1. orthorhombic AsCuNi14 in Amm2: r²SCAN nearest neighbours (Ni–As) 2.45 Å, nearest neighbours (Ni–Ni) 2.46 Å, nearest neighbours (Ni–Cu) 2.47 Å
2. tetragonal C2ScW in I4_1/amd: linear response in PBEsol electron-phonon coupling λ 0.82
3. tetragonal SiTiY in I4/mmm: r²SCAN net moment 0.60 μB/atom
4. iron arsenide, thin film exposing the (001) face, about 9 Å thick, with P for the outermost As: HSE net moment 1.10 μB/atom